First-principles data

| crystal | space group | functional | result |
|---|---|---|---|
| Ga(SO4)F | Cm, No. 8 | r2SCAN+rVV10 | unit cell volume (Z = 4) 338.2 Å³; volume per atom 12.08 Å³ |
| RbCr2O6 | Fd-3m, No. 227 | PET-OMat-S (machine-learned potential) | cell volume V (Z = 8) 964.4 Å³; volume per atom 13.39 Å³ |